| Crystal | Method | Remark | S_vib at room temperature [k_B per atom] | Zero-point energy (ZPE) [meV per atom] |
|---|---|---|---|---|
| non-crystalline C0.81Si0.19 (2.140 g/cm3) | r2SCAN+rVV10 | a learned potential made the glass | 1.016 | 137 |
| non-crystalline As34Ga24Se42 | r2SCAN+rVV10 | a learned potential made the glass | 4.59 | 28.3 |
| amorphous Fe77P18Cr5 | r2SCAN | a learned potential made the glass | 3.44 | 39.3 |
| amorphous Si64Ca36 oxynitride with 29% N | r2SCAN+rVV10 | a learned potential made the glass | 1.85 | 92.2 |
| non-crystalline Ta0.43Zr0.38Ti0.19O2.215 | r2SCAN+rVV10 | a learned potential made the glass | 2.30 | 71.4 |
| non-crystalline Ti0.48La0.35Hf0.17O1.825 | r2SCAN+rVV10 | a learned potential made the glass | 2.48 | 66.3 |
| non-crystalline Zn0.63Sn0.22In0.15O1.29 | r2SCAN+rVV10 | a learned potential made the glass | 2.69 | 60.6 |
| non-crystalline As6Ge10In20Se64 | r2SCAN+rVV10 | a learned potential made the glass | 4.98 | 25.5 |
| amorphous Zn41In38Sn21 oxide | r2SCAN+rVV10 | a learned potential made the glass | 2.68 | 60.9 |
| amorphous Ge50Si14Se36 | r2SCAN+rVV10 | a learned potential made the glass | 4.25 | 33.2 |
| non-crystalline In0.67Ga0.17Al0.16O1.5 | r2SCAN+rVV10 | a learned potential made the glass | 2.47 | 66.6 |
| non-crystalline SiAlBaOxNy (Si:Al:Ba = 82:10:8, O:N = 31:69) | r2SCAN+rVV10 | a learned potential made the glass | 1.48 | 104 |